{"compound": "Ni3SiO6", "space_group": "R3", "system": "gap: HSE06, wavelength: 589, thickness: 500", "method": "an independent-particle absorption spectrum (r2SCAN+U, shifted to HSE06's gap)", "theoretical absorption onset relative to the band gap [eV]": 0.05, "n at 589 nm": 3.18, "optical birefringence at 589 nm": 0.362}
{"compound": "O1 V1", "space_group": "No. 194", "system": "gap: HSE06, wavelength: 589, thickness: 500", "method": "an independent-particle absorption spectrum (r2SCAN+U, shifted to HSE06's gap)", "theoretical absorption onset relative to the band gap [eV]": 0.30, "n at 589 nm": 2.54, "optical birefringence at 589 nm": 0.183}
{"compound": "Hg2 Mo1 O4", "space_group": "No. 15", "method": "an independent-particle absorption spectrum (r2SCAN, shifted to HSE06's gap)", "theoretical absorption onset relative to the band gap [eV]": 0.46, "optical birefringence at 589 nm": 0.640, "n at 589 nm": 2.40}
{"compound": "CuAu-ordered Ga2SbAs", "space_group": "P-4m2", "system": "gap: HSE06, wavelength: 589, thickness: 500", "method": "an independent-particle absorption spectrum (r2SCAN, shifted to HSE06's gap)", "theoretical absorption onset relative to the band gap [eV]": 0.10, "n at 589 nm": 4.29, "optical birefringence at 589 nm": 0.048}
{"compound": "Ag1 N2 P1", "space_group": "No. 122", "method": "an independent-particle absorption spectrum (r2SCAN, shifted to HSE06's gap)", "theoretical absorption onset relative to the band gap [eV]": 1.03, "optical birefringence at 589 nm": 0.041, "n at 589 nm": 2.30}
{"compound": "GaAsHI", "space_group": "P3m1", "method": "an independent-particle absorption spectrum (r2SCAN, shifted to HSE06's gap)", "theoretical absorption onset relative to the band gap [eV]": 0.04, "optical birefringence at 589 nm": 0.244, "n at 589 nm": 2.67}
{"compound": "Bi2 Mg1 O9 Pb1 Ti2", "space_group": "No. 158", "system": "gap: HSE06, wavelength: 450, thickness: 500", "method": "an independent-particle absorption spectrum (r2SCAN, shifted to HSE06's gap)", "theoretical absorption onset relative to the band gap [eV]": 0.01, "n at 450 nm": 2.56, "optical birefringence at 450 nm": 0.149}
{"compound": "K1 O8 Sc1 W2", "space_group": "No. 12", "method": "an independent-particle absorption spectrum (r2SCAN, shifted to HSE06's gap)", "theoretical absorption onset relative to the band gap [eV]": 0.16, "optical birefringence at 589 nm": 0.032, "n at 589 nm": 2.18}
{"compound": "AgMgInSe3", "space_group": "Cm", "method": "an independent-particle absorption spectrum (r2SCAN+rVV10, shifted to HSE06's gap)", "theoretical absorption onset relative to the band gap [eV]": 0.17, "optical birefringence at 589 nm": 0.168, "n at 589 nm": 2.71}